Calculated properties

## F–Si(O)–Si–SH dimer structure subjected to +1% strain
VASP (PBE, initial state) results
Si 2p core-level shift of the right atom: 0.21 eV

## surface of H3C–Si–NH–Si–H dimers at an applied strain of +0.5%
r²SCAN ΔSCF with a full core hole results
Si 2p core-level shift of the right atom: 0.85 eV